Simulation summary

Rb2SiF6 (P63mc) / r²SCAN shifted to the HSE06 gap / RI (long-wavelength limit) 1.40 / electronic contribution to the dielectric constant 1.96 / RI at 589 nm 1.41 / long-wavelength birefringence 0.004 / birefringence at 589 nm 0.004 / Abbe no. 130; vs measured: Rb2SiF6 (Fm-3m): refractive index = 1.3534 (at 589 nm)
Rb2PtBr2Cl4 (I4/mmm) / r²SCAN+rVV10 shifted to the HSE06 gap / RI (long-wavelength limit) 1.98 / electronic contribution to the dielectric constant 3.92 / RI at 589 nm 2.08 / long-wavelength birefringence 0.126 / birefringence at 589 nm 0.180 / absorption threshold for vertical transitions at α = 1 μm⁻¹ 3.25 eV
AgMnCl5 (Cc) / r²SCAN+U+rVV10 shifted to the HSE06 gap / RI (long-wavelength limit) 2.38 / electronic contribution to the dielectric constant 5.64 / RI at 589 nm 2.69 / long-wavelength birefringence 0.226 / birefringence at 589 nm 0.782 / absorption threshold for vertical transitions at α = 1 μm⁻¹ 1.54 eV
Li3BN2 (P21/c) / r²SCAN shifted to the HSE06 gap / RI (long-wavelength limit) 1.89 / electronic contribution to the dielectric constant 3.59 / RI at 589 nm 1.94 / long-wavelength birefringence 0.198 / birefringence at 589 nm 0.216 / Abbe no. 30
Li3AlH6 (R-3) / r²SCAN shifted to the HSE06 gap / RI (long-wavelength limit) 1.82 / electronic contribution to the dielectric constant 3.33 / RI at 589 nm 1.87 / long-wavelength birefringence 0.020 / birefringence at 589 nm 0.023 / Abbe no. 26
Ra3CoNb2O9 (P-3m1) / r²SCAN+U shifted to the HSE06 gap / RI (long-wavelength limit) 2.18 / electronic contribution to the dielectric constant 4.76 / RI at 589 nm 2.25 / long-wavelength birefringence 0.022 / birefringence at 589 nm 0.025 / Abbe no. 24
BiTiAsO5 (P-1) / r²SCAN+rVV10 shifted to the HSE06 gap / RI (long-wavelength limit) 2.22 / electronic contribution to the dielectric constant 4.93 / RI at 589 nm 2.30 / long-wavelength birefringence 0.150 / birefringence at 589 nm 0.166 / Abbe no. 20
SrPdF4 (I4/mcm) / r²SCAN shifted to the HSE06 gap / RI (long-wavelength limit) 1.60 / electronic contribution to the dielectric constant 2.55 / RI at 589 nm 1.61 / long-wavelength birefringence 0.044 / birefringence at 589 nm 0.048 / Abbe no. 49
Ca5MgSe6 (C2/m) / r²SCAN+rVV10 shifted to the HSE06 gap / RI (long-wavelength limit) 2.28 / electronic contribution to the dielectric constant 5.19 / RI at 589 nm 2.39 / long-wavelength birefringence 0.000 / birefringence at 589 nm 0.000 / Abbe no. 16
ScCr(BO3)2 (R-3) / r²SCAN+U shifted to the HSE06 gap / RI (long-wavelength limit) 1.89 / electronic contribution to the dielectric constant 3.58 / RI at 589 nm 1.92 / long-wavelength birefringence 0.069 / birefringence at 589 nm 0.073 / Abbe no. 43
MgCoSn2V3(PO4)6 (P1) / r²SCAN+U shifted to the HSE06 gap / RI (long-wavelength limit) 1.87 / electronic contribution to the dielectric constant 3.51 / RI at 589 nm 1.66 / long-wavelength birefringence 0.112 / birefringence at 589 nm 0.278 / absorption threshold for vertical transitions at α = 1 μm⁻¹ 1.85 eV
MgCoIO6 (P312) / r²SCAN shifted to the HSE06 gap / RI (long-wavelength limit) 2.01 / electronic contribution to the dielectric constant 4.03 / RI at 589 nm 2.05 / long-wavelength birefringence 0.189 / birefringence at 589 nm 0.211 / Abbe no. 31
MgGaVO4 (Imma) / r²SCAN+U shifted to the HSE06 gap / RI (long-wavelength limit) 1.91 / electronic contribution to the dielectric constant 3.66 / RI at 589 nm 1.95 / long-wavelength birefringence 0.073 / birefringence at 589 nm 0.081 / Abbe no. 34
CsInCl2 (C2/m) / r²SCAN+rVV10 shifted to the HSE06 gap / RI (long-wavelength limit) 1.90 / electronic contribution to the dielectric constant 3.62 / RI at 589 nm 1.99 / long-wavelength birefringence 0.044 / birefringence at 589 nm 0.064 / Abbe no. 14
Na2NiGaO4 (P2/m) / r²SCAN+U shifted to the HSE06 gap / RI (long-wavelength limit) 2.12 / electronic contribution to the dielectric constant 4.51 / RI at 589 nm 2.67 / long-wavelength birefringence 0.390 / birefringence at 589 nm 1.148 / absorption threshold for vertical transitions at α = 1 μm⁻¹ 2.15 eV
Cu3Mg2SbO6 (R-3c) / r²SCAN shifted to the HSE06 gap / RI (long-wavelength limit) 2.09 / electronic contribution to the dielectric constant 4.38 / RI at 589 nm 2.19 / long-wavelength birefringence 0.190 / birefringence at 589 nm 0.250 / absorption threshold for vertical transitions at α = 1 μm⁻¹ 3.50 eV
Fr3IrF6 (C2/m) / r²SCAN shifted to the HSE06 gap / RI (long-wavelength limit) 1.62 / electronic contribution to the dielectric constant 2.61 / RI at 589 nm 1.63 / long-wavelength birefringence 0.001 / birefringence at 589 nm 0.002 / Abbe no. 63
sternbergite (AgFe2S3) / r²SCAN shifted to the HSE06 gap / RI (long-wavelength limit) 2.78 / electronic contribution to the dielectric constant 7.75 / RI at 589 nm 3.26 / long-wavelength birefringence 0.238 / birefringence at 589 nm 0.381 / absorption threshold for vertical transitions at α = 1 μm⁻¹ 2.36 eV
GaAsO4 (I-4) / r²SCAN shifted to the HSE06 gap / RI (long-wavelength limit) 1.60 / electronic contribution to the dielectric constant 2.55 / RI at 589 nm 1.62 / long-wavelength birefringence 0.028 / birefringence at 589 nm 0.029 / Abbe no. 51
NaSc2UO6 (R3) / r²SCAN+U shifted to the HSE06 gap / RI (long-wavelength limit) 1.99 / electronic contribution to the dielectric constant 3.98 / RI at 589 nm 2.04 / long-wavelength birefringence 0.036 / birefringence at 589 nm 0.038 / Abbe no. 31
KScGeS4 (P21/m) / r²SCAN+rVV10 shifted to the HSE06 gap / RI (long-wavelength limit) 2.27 / electronic contribution to the dielectric constant 5.16 / RI at 589 nm 2.39 / long-wavelength birefringence 0.142 / birefringence at 589 nm 0.181 / absorption threshold for vertical transitions at α = 1 μm⁻¹ 3.10 eV
Ca2MnSe3 (Pnma) / r²SCAN shifted to the HSE06 gap / RI (long-wavelength limit) 2.39 / electronic contribution to the dielectric constant 5.69 / RI at 589 nm 2.54 / long-wavelength birefringence 0.017 / birefringence at 589 nm 0.016 / absorption threshold for vertical transitions at α = 1 μm⁻¹ 3.09 eV
CsInBiH (P3m1) / r²SCAN+rVV10 shifted to the HSE06 gap / RI (long-wavelength limit) 3.43 / electronic contribution to the dielectric constant 11.7 / RI at 589 nm 3.10 / long-wavelength birefringence 1.383 / birefringence at 589 nm 0.568 / absorption threshold for vertical transitions at α = 1 μm⁻¹ 0.47 eV
V(SH)S (P21/m) / r²SCAN+rVV10 shifted to the HSE06 gap / RI (long-wavelength limit) 2.70 / electronic contribution to the dielectric constant 7.28 / RI at 589 nm 3.55 / long-wavelength birefringence 0.317 / birefringence at 589 nm 1.375 / absorption threshold for vertical transitions at α = 1 μm⁻¹ 1.75 eV